First-principles data

We ran HSE on Ni at an interstitial site in ordered PbZr0.5Ti0.5O3 [R3m, No. 160] (remark: further charges may be stable) and found that its PL FWHM (300 K, hole capture, initial charge +1) is 0.71 eV.
We ran r²SCAN with HSE06 band edges on a W-on-Nb substitution in LuNbO4 [P2/c, No. 13] (remark: further charges may be stable) and found that its PL FWHM (300 K, hole capture, initial charge 0) is 0.66 eV.
We ran r²SCAN with HSE06 band edges on an Al-on-Si substitution in Na5Pr4Si4O16F [I-4, No. 82] and found that its free-to-bound emission linewidth at 300 K (electron capture in charge state 0) is 0.67 eV.
When Zn vacancy in orthorhombic ZnGeN2 [Pna21] is calculated with r²SCAN with HSE06 band edges, the free-to-bound emission linewidth at 300 K (electron capture in charge state -1) is 0.46 eV.